DFT results

tetragonal magnesium hydride, carriers: holes by full matrix elements in PBEsol, on HSE06's bands => mobility of holes computed using the full matrix elements 12 cm²/Vs